Crystal  Space group  Method  Result
C$_{18}$H$_{10}$Cl$_2$O$_2$Te$_2$  No. 14  HSE06+D3  unit cell volume (Z = 2) 861.8 Å³
InGa$_2$AlO$_6$  No. 8  DFT (r2SCAN)  unit cell volume 220.7 Å³; number of formula units Z 2; volume per atom 11.04 Å³
Na$_5$GaGe$_2$  No. 72  DFT (r2SCAN)  unit cell volume 708.5 Å³; number of formula units Z 4; volume per atom 22.14 Å³
Na$_3$PAs$_2$Cl$_2$  No. 42  DFT (PBEsol)  unit cell volume 753.4 Å³; number of formula units Z 4
GePb2  I-4m2  DFT (PBEsol)  unit cell volume (Z = 4) 418.4 Å³; volume per atom 34.87 Å³
Ta$_3$Li  No. 223  DFT (PBEsol)  unit cell volume 134.1 Å³; number of formula units Z 2
Mg$_2$In$_2$Se$_5$  No. 164  r2SCAN+rVV10  unit cell volume (9 atoms) 230.0 Å³
Al$_3$BN$_2$P$_2$  No. 115  hybrid DFT (HSE06)  unit cell volume 102.5 Å³; number of formula units Z 1; volume per atom 12.82 Å³
Sc$_5$RuAl$_2$  No. 55  DFT (r2SCAN)  unit cell volume (Z = 2) 321.0 Å³; volume per atom 20.06 Å³
Ta3Pd7Au2  I4/mmm  DFT (r2SCAN)  unit cell volume (24 atoms) 374.2 Å³
Sr$_2$TeI$_2$  No. 166  r2SCAN+rVV10  unit cell volume (hexagonal axes, Z = 3) 628.0 Å³
LiAlMo$_2$O$_8$  No. 148  r2SCAN+U  unit cell volume (hexagonal axes) 767.2 Å³; number of atoms in the cell 36; volume per atom 21.31 Å³
Rh$_3$SnH  No. 221  DFT (r2SCAN)  unit cell volume 62.45 Å³; number of atoms in the cell 5; volume per atom 12.49 Å³
Cs$_2$Rb(CO$_3$)$_2$  No. 12  DFT (r2SCAN)  unit cell volume 425.0 Å³; number of formula units Z 2
clinopyroxene ZnSiO$_3$  -  DFT (r2SCAN)  unit cell volume 443.6 Å³; number of formula units Z 8
ScIr$_3$B$_4$  No. 176  DFT (PBE)  unit cell volume 173.9 Å³; number of atoms in the cell 16